Calculated properties

According to r2SCAN meta-GGA, barium gold gallium germanide (Ba2Au3Ga4Ge) (#115) has an unscreened Drude ħω_p of 3.87 eV, an unscreened plasma energy (minimum over polarisation directions) of 2.15 eV, an energy of the lowest plasmon mode of 11.45 eV, a −ε′/ε″ (633 nm) of 0.40, an αs (opaque sample) of 37 % and a visible light transmittance of a 10 nm film of 27 %.

At the r2SCAN, with faces that a learned potential relaxed and DFT didn't level, lutetium cobalt oxide (Lu2Co2O7) (#227) shows an energy of formation of a 5 nm nanocrystal based on surface slabs optimised with an ML potential instead of DFT of -2.243 eV atom⁻¹.